- SrBiO2Br [P21/m]: vdW-DF3-opt2 density 5.94 g/cm³, energy above competing phases 26 meV/atom
- LiInSi2O6 clinopyroxene: r2SCAN+rVV10 density 4.08 g/cm³, cohesive energy 5.80 eV/atom
- BaSnS2 [P2_1/c]: r2SCAN+rVV10 density 4.74 g/cm³, energy above competing phases 37 meV/atom, cohesive energy 4.45 eV/atom [experimental value: density 4.65 g/cm³ (monoclinic, calculated from X-ray cell)]
- Hf2N2Po [P-3m1]: r2SCAN+rVV10 density 11.72 g/cm³, energy above competing phases 69 meV/atom, cohesive energy 6.62 eV/atom, states at Fermi level 0.16 per eV per atom
- Y3Fe2Al3O12 garnet: r2SCAN+U density 4.77 g/cm³, energy above competing phases 5 meV/atom
- B2O3 [Pna21]: DFT (PBE) density 1.77 g/cm³, cohesive energy 6.74 eV/atom [experimental value: B2O3 (amorphous): density 1.84 g/cm³ (commercial glass, from specific gravity); B2O3 (phase not stated): cohesive energy 3145.7 kJ/mol (298 K, enthalpy of atomisation at 298.15 K)]
- LiHgAsO4 [I-4]: r2SCAN meta-GGA density 5.60 g/cm³, energy above competing phases 39 meV/atom, cohesive energy 3.67 eV/atom
- inverse Heusler Fe2RhSi: r2SCAN meta-GGA density 8.39 g/cm³, energy above competing phases 33 meV/atom, cohesive energy 5.27 eV/atom, states at Fermi level 0.37 per eV per atom
- Lu2RuHg [P4/mmm]: r2SCAN meta-GGA density 12.88 g/cm³, energy above competing phases -38 meV/atom, cohesive energy 4.43 eV/atom, states at Fermi level 0.51 per eV per atom
- NaLiHg2Cl6 [Pmc2_1]: r2SCAN+rVV10 density 4.45 g/cm³, energy above competing phases 40 meV/atom, cohesive energy 2.53 eV/atom
- Al2GeVO6 [R-3]: r2SCAN meta-GGA density 4.88 g/cm³, energy above competing phases 120 meV/atom, cohesive energy 5.89 eV/atom
- AlBP2 [P-4m2]: DFT (PBEsol) density 2.636 g/cm³, mean distance to the nearest neighbour 2.110 Å, mean distance from B to its 4 nearest neighbours 2.043 Å, mean distance from Al to its 4 nearest neighbours 2.313 Å
- Rb4Ga4Sn19 [P-43n]: r2SCAN+rVV10 density 5.51 g/cm³, energy above competing phases -19 meV/atom, cohesive energy 3.25 eV/atom
- MgIr3Pt2Zn4 [P4/mmm]: r2SCAN meta-GGA density 14.86 g/cm³, cohesive energy 4.45 eV/atom, states at Fermi level 0.36 per eV per atom
- Dy4Te3S4 [C2/m]: r2SCAN meta-GGA density 6.33 g/cm³, energy above competing phases -1 meV/atom
- PSI [P2_1/c]: rev-vdW-DF2 density 3.78 g/cm³, energy above competing phases -11 meV/atom
- Rb2Hg [Fm-3m]: DFT (PBE) density 3.43 g/cm³, energy above competing phases 23 meV/atom, cohesive energy 0.72 eV/atom, states at Fermi level 0.32 per eV per atom
- BaZn2(PO4)2 [P2_1/c]: r2SCAN meta-GGA density 3.96 g/cm³, energy above competing phases -35 meV/atom, cohesive energy 5.16 eV/atom
- NaMo3Te9 [Cm]: r2SCAN+rVV10 density 6.28 g/cm³, energy above competing phases 89 meV/atom, cohesive energy 3.47 eV/atom, states at Fermi level 0.29 per eV per atom
- Li3FeO4 [Cmmm]: r2SCAN+U density 3.61 g/cm³, energy above competing phases 79 meV/atom, states at Fermi level 0.14 per eV per atom
- Pt5PbGe [P4/nmm]: r2SCAN meta-GGA density 17.56 g/cm³, energy above competing phases 70 meV/atom, cohesive energy 5.22 eV/atom, states at Fermi level 0.50 per eV per atom
- ThNiSi [P63/mmc]: r2SCAN meta-GGA density 9.07 g/cm³, energy above competing phases 12 meV/atom, cohesive energy 5.91 eV/atom, states at Fermi level 0.71 per eV per atom
- PaCl4F [I4/m]: r2SCAN meta-GGA density 3.53 g/cm³, energy above competing phases 6 meV/atom, cohesive energy 4.56 eV/atom
- PrAu4Zn [R3m]: r2SCAN meta-GGA density 14.17 g/cm³, states at Fermi level 0.388 per eV per atom